Computed values

Task: estimate the PBEsol result for Ti₄TlIn₃Sn₄ [Cm].
Answer: volume of the unit cell 489.9 Å³ and number of formula units Z 2